* Ba5Ca7 in No. 25: r2SCAN volume of the conventional unit cell 632.8 Å³, number of atoms in the cell 12
* defect chalcopyrite ZnIn2Te4: PBE volume of the conventional unit cell (Z = 2) 492.8 Å³, volume per atom 35.20 Å³
* Fe3Co4Ni2Sn3 in No. 164: PET-OMat-S (machine-learned potential) volume of the conventional unit cell 161.5 Å³, number of atoms in the cell 12, volume per atom 13.46 Å³
* Sn3STe2 in No. 8: r2SCAN+rVV10 volume of the conventional unit cell (Z = 2) 354.0 Å³
* UV2O6 in No. 12: r2SCAN volume of the conventional unit cell (18 atoms) 215.6 Å³
* TaRh2Zn in No. 139: r2SCAN volume of the conventional unit cell (Z = 2) 116.1 Å³
* CaMgAsO4F in C2/c: PBEsol volume of the conventional unit cell 391.2 Å³, number of atoms in the cell 32
* Mg2Y2Cu2AsP3 in No. 8: PBEsol volume of the conventional unit cell 375.2 Å³, number of atoms in the cell 20, volume per atom 18.76 Å³
* I3F in No. 36: sX-LDA volume of the conventional unit cell (Z = 4) 546.5 Å³
* TlInCl3 in No. 146: PBEsol volume of the conventional unit cell (hexagonal axes) 933.9 Å³, number of atoms in the cell 30, volume per atom 31.13 Å³
* LaCu2P2 in I4/mmm: r2SCAN volume of the conventional unit cell (10 atoms) 170.4 Å³, volume per atom 17.04 Å³
* ScInAl4N6 in No. 8: PBE volume of the conventional unit cell (Z = 2) 287.3 Å³
* MgZn2SSe2 in No. 36: PBEsol volume of the conventional unit cell 539.0 Å³, number of formula units Z 4
* CsPbF3 in No. 46: PBEsol volume of the conventional unit cell (Z = 4) 437.8 Å³
* Ca7GeN6 in Pbcn: r2SCAN volume of the conventional unit cell 871.9 Å³, number of formula units Z 4, volume per atom 15.57 Å³
* Ta7Co4B7Te2 in No. 8: r2SCAN+rVV10 volume of the conventional unit cell 524.8 Å³, number of formula units Z 2